Calculated properties

Formula  Symmetry  Case  Functional  Frequency below which heat is carried (50%) [cm-1]  Frequency below which heat is carried (90%) [cm-1]
xenotime YPO4  I41/amd  at 600 K  r2SCAN meta-GGA  93  236
Cu₂CdSiSe₂S₂  Fmm2  T/K = 600  r2SCAN meta-GGA  29  64
ZnBe₃Se₄  P4̄3m  T/K = 300  r2SCAN meta-GGA  58  152
Mg₂Pt₃O₈  C2/m  T/K = 300  r2SCAN meta-GGA  63  159
Co21Sn2B6  Fm-3m  at 600 K  r2SCAN meta-GGA  69  166
Na₁₀SrSn₁₂  I4̄3m  T/K = 300  r2SCAN meta-GGA  18  57
Ruddlesden-Popper SrLa2Al2O7  I4/mmm  at 600 K  r2SCAN meta-GGA  102  461
ScSnNbO₆  P4₂nm  T/K = 600  r2SCAN meta-GGA  81  222
Nd₂Te₃  Pnma  T/K = 600  r2SCAN+rVV10  43  106
TaRuAs  F4̄3m  T/K = 300  r2SCAN meta-GGA  82  170
GaAlO₃  Pna2₁  T/K = 600  r2SCAN meta-GGA  77  337
α-NaMnO₂  C2/m  T/K = 600  r2SCAN+U  158  451
SmAsO₄  I4₁/a  T/K = 300  r2SCAN meta-GGA  67  192
Mg₂InCr₃S₈  R3̄m  T/K = 300  r2SCAN meta-GGA  51  153
HoIrGe₂  Immm  T/K = 300  r2SCAN meta-GGA  45  105
CaY₂Ge₄O₁₂  Cmme  T/K = 600  r2SCAN meta-GGA  57  288
InAlO₃  R3̄  T/K = 300  r2SCAN meta-GGA  74  237
orthorhombic CaHfO₃  Pnma  T/K = 300  r2SCAN meta-GGA  66  270
CaY₃Mn₄O₁₂  Pm  T/K = 300  r2SCAN+U  76  262
Ba₂ScAlS₅  Cmc2₁  T/K = 600  r2SCAN+rVV10  43  166
GaGeSe  R3̄m  T/K = 600  r2SCAN+rVV10  55  106
Ba2ZrSe2S2  I4/mmm  at 300 K  r2SCAN+rVV10  81  204
MgSeO3  Pnma  at 600 K  r2SCAN meta-GGA  83  243
SrCrVO₅  C2/c  T/K = 300  r2SCAN+U  70  280
sulvanite-type Cu₃TaS₄  P4̄3m  T/K = 600  r2SCAN meta-GGA  37  69
VO₂F  Pnma  T/K = 600  r2SCAN+rVV10  99  666
ScAuGe  F4̄3m  T/K = 300  r2SCAN meta-GGA  43  68
BiMg₂O₂(PO₄)  Pnma  T/K = 600  r2SCAN meta-GGA  56  392
MgScCrS₄  Imma  T/K = 300  r2SCAN meta-GGA  54  146
BaSr4S5  Immm  at 300 K  r2SCAN+rVV10  49  127
PtSe₂  R3̄m  T/K = 600  r2SCAN+rVV10  72  124
Ba2Ho(BO3)2Cl  P21/m  at 300 K  r2SCAN meta-GGA  44  164